With r2SCAN, we obtain for Zr5Rh4Cu in P4/mmm a free-carrier plasma energy without interband screening of 5.10 eV, a lowest unscreened intraband plasma energy over electric-field directions of 3.34 eV, a lowest plasmon energy ħω_pl of 11.92 eV, a localized surface plasmon resonance quality factor −ε1/ε2 at 633 nm of 0.59, an absorptance averaged over the solar spectrum in the opaque limit of 38 % and a visible transmittance T_vis at a film thickness of 10 nm of 43 %.
Calculations on Sr5Ag5Zn2 in C2/m, monoclinic with r2SCAN yield a free-carrier plasma energy without interband screening of 3.50 eV, a lowest unscreened intraband plasma energy over electric-field directions of 3.32 eV, a lowest plasmon energy ħω_pl of 4.52 eV, a spectral width of the transmission window above the plasmon of 0.00 eV, a localized surface plasmon resonance quality factor −ε1/ε2 at 633 nm of 0.98 and an absorptance averaged over the solar spectrum in the opaque limit of 31 %.
With r2SCAN, we obtain for RuPt2Au in R-3m, rhombohedral a free-carrier plasma energy without interband screening of 6.57 eV, a lowest unscreened intraband plasma energy over electric-field directions of 5.63 eV, a localized surface plasmon resonance quality factor −ε1/ε2 at 633 nm of 0.70, an absorptance averaged over the solar spectrum in the opaque limit of 23 %, a visible transmittance T_vis at a film thickness of 10 nm of 15 % and a width of the energy range where the principal components of Re ε differ in sign of 0.00 eV.
With r2SCAN, we obtain for La2Rh4PdAs3 in P-4m2 a free-carrier plasma energy without interband screening of 2.85 eV, a lowest unscreened intraband plasma energy over electric-field directions of 2.19 eV, a lowest plasmon energy ħω_pl of 14.00 eV, an absorptance averaged over the solar spectrum in the opaque limit of 47 %, a visible transmittance T_vis at a film thickness of 10 nm of 28 % and a width of the energy range where the principal components of Re ε differ in sign of 0.00 eV.
Calculations on Y4NiPd3 in Pm, monoclinic with r2SCAN yield a free-carrier plasma energy without interband screening of 3.65 eV, a lowest unscreened intraband plasma energy over electric-field directions of 2.99 eV, a lowest plasmon energy ħω_pl of 11.40 eV, a localized surface plasmon resonance quality factor −ε1/ε2 at 633 nm of 0.13, an absorptance averaged over the solar spectrum in the opaque limit of 42 % and a visible transmittance T_vis at a film thickness of 10 nm of 29 %.
Calculations on Sc4IrIn3 in P4/mmm with r2SCAN yield a free-carrier plasma energy without interband screening of 3.37 eV, a lowest unscreened intraband plasma energy over electric-field directions of 2.66 eV, a lowest plasmon energy ħω_pl of 12.67 eV, an absorptance averaged over the solar spectrum in the opaque limit of 47 %, a visible transmittance T_vis at a film thickness of 10 nm of 26 % and a width of the energy range where the principal components of Re ε differ in sign of 0.00 eV.
Calculations on Ti4CN in P21/c, monoclinic with r2SCAN yield a free-carrier plasma energy without interband screening of 3.49 eV, a lowest unscreened intraband plasma energy over electric-field directions of 3.31 eV, a lowest plasmon energy ħω_pl of 15.32 eV, an absorptance averaged over the solar spectrum in the opaque limit of 50 %, a visible transmittance T_vis at a film thickness of 10 nm of 27 % and a width of the energy range where the principal components of Re ε differ in sign of 0.00 eV.
Calculations on HfTiCSe in P-3m1, trigonal with r2SCAN yield a free-carrier plasma energy without interband screening of 2.62 eV, a lowest unscreened intraband plasma energy over electric-field directions of 2.03 eV, a lowest plasmon energy ħω_pl of 21.12 eV, an absorptance averaged over the solar spectrum in the opaque limit of 49 %, a visible transmittance T_vis at a film thickness of 10 nm of 39 % and a width of the energy range where the principal components of Re ε differ in sign of 0.00 eV.
With r2SCAN+rVV10, we obtain for Ba2Ag4GeBi3 in P-4m2, tetragonal a free-carrier plasma energy without interband screening of 3.55 eV, a lowest unscreened intraband plasma energy over electric-field directions of 2.29 eV, a lowest plasmon energy ħω_pl of 10.87 eV, an absorptance averaged over the solar spectrum in the opaque limit of 48 %, a visible transmittance T_vis at a film thickness of 10 nm of 34 % and a width of the energy range where the principal components of Re ε differ in sign of 0.01 eV.
Calculations on Ag6ZnSn in Amm2, orthorhombic with r2SCAN yield a free-carrier plasma energy without interband screening of 7.25 eV, a lowest unscreened intraband plasma energy over electric-field directions of 6.86 eV, a localized surface plasmon resonance quality factor −ε1/ε2 at 633 nm of 1.6, an absorptance averaged over the solar spectrum in the opaque limit of 20 %, a visible transmittance T_vis at a film thickness of 10 nm of 28 % and a width of the energy range where the principal components of Re ε differ in sign of 0.00 eV.
Calculations on Ag8Te2S in C2/m, monoclinic with r2SCAN yield a free-carrier plasma energy without interband screening of 2.65 eV, a lowest unscreened intraband plasma energy over electric-field directions of 2.23 eV, a lowest plasmon energy ħω_pl of 11.30 eV, an absorptance averaged over the solar spectrum in the opaque limit of 61 %, a visible transmittance T_vis at a film thickness of 10 nm of 38 % and a width of the energy range where the principal components of Re ε differ in sign of 0.00 eV.
Calculations on YbAgAuSi2 in I-4m2, tetragonal with r2SCAN yield a free-carrier plasma energy without interband screening of 4.57 eV, a lowest unscreened intraband plasma energy over electric-field directions of 4.35 eV, a lowest plasmon energy ħω_pl of 15.20 eV, an absorptance averaged over the solar spectrum in the opaque limit of 45 %, a visible transmittance T_vis at a film thickness of 10 nm of 34 % and a width of the energy range where the principal components of Re ε differ in sign of 0.00 eV.
Calculations on Zr4PdZn3 in P4/mmm, tetragonal with r2SCAN yield a free-carrier plasma energy without interband screening of 2.84 eV, a lowest unscreened intraband plasma energy over electric-field directions of 2.04 eV, a lowest plasmon energy ħω_pl of 14.99 eV, an absorptance averaged over the solar spectrum in the opaque limit of 42 %, a visible transmittance T_vis at a film thickness of 10 nm of 22 % and a width of the energy range where the principal components of Re ε differ in sign of 0.00 eV.
Calculations on Pt3Ag4 in C2/m, monoclinic with r2SCAN yield a free-carrier plasma energy without interband screening of 5.48 eV, a lowest unscreened intraband plasma energy over electric-field directions of 4.47 eV, a lowest plasmon energy ħω_pl of 22.12 eV, a localized surface plasmon resonance quality factor −ε1/ε2 at 633 nm of 0.47, an absorptance averaged over the solar spectrum in the opaque limit of 33 % and a visible transmittance T_vis at a film thickness of 10 nm of 26 %.
Calculations on LaTa2Ru3 in P4/mmm, tetragonal with r2SCAN yield a free-carrier plasma energy without interband screening of 4.50 eV, a lowest unscreened intraband plasma energy over electric-field directions of 4.13 eV, a lowest plasmon energy ħω_pl of 12.29 eV, an absorptance averaged over the solar spectrum in the opaque limit of 43 %, a visible transmittance T_vis at a film thickness of 10 nm of 16 % and a width of the energy range where the principal components of Re ε differ in sign of 0.00 eV.
With r2SCAN, we obtain for MgIr4Sn6 in I-42m a free-carrier plasma energy without interband screening of 3.02 eV, a lowest unscreened intraband plasma energy over electric-field directions of 1.86 eV, a lowest plasmon energy ħω_pl of 16.84 eV, an absorptance averaged over the solar spectrum in the opaque limit of 56 %, a visible transmittance T_vis at a film thickness of 10 nm of 29 % and a width of the energy range where the principal components of Re ε differ in sign of 0.11 eV.
With r2SCAN, we obtain for RbHg3F9 in P6/mmm, hexagonal a free-carrier plasma energy without interband screening of 2.81 eV, a lowest unscreened intraband plasma energy over electric-field directions of 2.35 eV, a lowest plasmon energy ħω_pl of 2.45 eV, a spectral width of the transmission window above the plasmon of 2.28 eV, an absorptance averaged over the solar spectrum in the opaque limit of 51 % and a visible transmittance T_vis at a film thickness of 10 nm of 97 %.
Calculations on BaIn2Sn2 in I4/mmm, tetragonal with r2SCAN yield a free-carrier plasma energy without interband screening of 3.95 eV, a lowest unscreened intraband plasma energy over electric-field directions of 2.24 eV, a lowest plasmon energy ħω_pl of 10.81 eV, a localized surface plasmon resonance quality factor −ε1/ε2 at 633 nm of 0.04, an absorptance averaged over the solar spectrum in the opaque limit of 35 % and a visible transmittance T_vis at a film thickness of 10 nm of 19 %.
Calculations on W2As3 in C2/m with r2SCAN yield a free-carrier plasma energy without interband screening of 2.41 eV, a lowest unscreened intraband plasma energy over electric-field directions of 2.12 eV, a lowest plasmon energy ħω_pl of 22.68 eV, an absorptance averaged over the solar spectrum in the opaque limit of 52 %, a visible transmittance T_vis at a film thickness of 10 nm of 28 % and a width of the energy range where the principal components of Re ε differ in sign of 0.00 eV.
Calculations on YPdGe2 in R-3m, rhombohedral with r2SCAN yield a free-carrier plasma energy without interband screening of 4.45 eV, a lowest unscreened intraband plasma energy over electric-field directions of 4.37 eV, a lowest plasmon energy ħω_pl of 16.34 eV, an absorptance averaged over the solar spectrum in the opaque limit of 47 %, a visible transmittance T_vis at a film thickness of 10 nm of 26 % and a width of the energy range where the principal components of Re ε differ in sign of 0.00 eV.
Calculations on SrCo2P4 in I4/mmm, tetragonal with r2SCAN yield a free-carrier plasma energy without interband screening of 4.05 eV, a lowest unscreened intraband plasma energy over electric-field directions of 3.76 eV, a lowest plasmon energy ħω_pl of 16.10 eV, an absorptance averaged over the solar spectrum in the opaque limit of 52 %, a visible transmittance T_vis at a film thickness of 10 nm of 32 % and a width of the energy range where the principal components of Re ε differ in sign of 0.00 eV.
Calculations on YNbCo4B4 in P4/mmm, tetragonal with r2SCAN yield a free-carrier plasma energy without interband screening of 3.84 eV, a lowest unscreened intraband plasma energy over electric-field directions of 3.70 eV, a lowest plasmon energy ħω_pl of 19.47 eV, an absorptance averaged over the solar spectrum in the opaque limit of 44 %, a visible transmittance T_vis at a film thickness of 10 nm of 25 % and a width of the energy range where the principal components of Re ε differ in sign of 0.00 eV.
With r2SCAN, we obtain for Ta2NbAlB8 in P6/mmm, hexagonal a free-carrier plasma energy without interband screening of 5.95 eV, a lowest unscreened intraband plasma energy over electric-field directions of 4.94 eV, a lowest plasmon energy ħω_pl of 23.88 eV, a localized surface plasmon resonance quality factor −ε1/ε2 at 633 nm of 0.27, an absorptance averaged over the solar spectrum in the opaque limit of 36 % and a visible transmittance T_vis at a film thickness of 10 nm of 24 %.
With r2SCAN, we obtain for LuFe4B in P6/mmm, hexagonal a free-carrier plasma energy without interband screening of 3.49 eV, a lowest unscreened intraband plasma energy over electric-field directions of 2.82 eV, a lowest plasmon energy ħω_pl of 16.36 eV, a localized surface plasmon resonance quality factor −ε1/ε2 at 633 nm of 0.12, an absorptance averaged over the solar spectrum in the opaque limit of 40 % and a visible transmittance T_vis at a film thickness of 10 nm of 22 %.